DFT results

Ta4PtSi (space group P4/mcc, tetragonal) by DFT-r2SCAN => average Bader volume per Ta atom 16.1 Å3, average Bader volume per Pt atom 19.7 Å3, average Bader volume per Si atom 16.6 Å3
PdPt3Sb2 (space group C2/m, monoclinic) by DFT-r2SCAN => average Bader volume per Pd atom 16.7 Å3, average Bader volume per Pt atom 19.3 Å3, average Bader volume per Sb atom 17.3 Å3